Computed values

With r²SCANh, we obtain for K₁₆N₁₅ClO₁₆F₃₂ (Cm, #8) a unit cell volume (160 atoms) of 2549 Å³ and a volume per atom of 15.93 Å³.
Calculations on AgBiCuSbS₄ (Pmn2₁, #31) with r²SCAN+D4 yield a cell volume (Z = 2) of 362.1 Å³.
With HSE06, we obtain for SrCu5 (F-43m) a conventional cell volume of 387.5 Å³ and a number of formula units Z of 4.
With WC, we obtain for Si₂C (I4̄m2, #119) a unit cell volume (12 atoms) of 155.0 Å³.
With PET-OMat-S (machine-learned potential), we obtain for ZnF₂ (Fm3̄m, #225) a unit cell volume (12 atoms) of 131.3 Å³ and a volume per atom of 10.94 Å³.
With r2SCAN, we obtain for Zr₃Be₂B₄ (P6̄2m, #189) a cell volume of 101.1 Å³ and a number of formula units Z of 1.
Calculations on ZrInN2 (P4/nmm) with r2SCAN yield a unit cell volume of 99.19 Å³ and a number of atoms in the cell of 8.
Calculations on BaPtZn₃ (I4mm, #107) with LDA yield a volume of the conventional unit cell (Z = 2) of 199.0 Å³.
Calculations on LaTi₂Al₄ (I4/mmm, #139) with MACE-MPA-0 (machine-learned potential) yield a volume of the conventional unit cell of 267.6 Å³ and a number of atoms in the cell of 14.
With LDA, we obtain for AgNiSbCl (R3m, #160) a unit cell volume (hexagonal axes, 12 atoms) of 223.3 Å³ and a volume per atom of 18.61 Å³.
Calculations on Hf₂HgN (P6₃/mmc, #194) with PET-OMAD-S (machine-learned potential) yield a unit cell volume (8 atoms) of 129.0 Å³ and a volume per atom of 16.12 Å³.
Calculations on KPd₂Se₃ (P3̄m1, #164) with optB86b-vdW yield a cell volume V of 301.7 Å³ and a number of formula units Z of 2.
With PET-MAD-S 1.6 (machine-learned potential), we obtain for zinc-blende SnGe a cell volume V of 232.6 Å³ and a number of formula units Z of 4.
With PET-OMat-S (machine-learned potential), we obtain for hexagonal-diamond Ge a unit cell volume (4 atoms) of 95.85 Å³.
With r2SCAN, we obtain for Ca₅As₈ (C2/m, #12) a unit cell volume of 661.7 Å³ and a number of atoms in the cell of 26.
With rVV10, we obtain for Ba₂V₄Te₃O₁₈ (C2/c, #15) a unit cell volume of 1653 Å³ and a number of formula units Z of 4.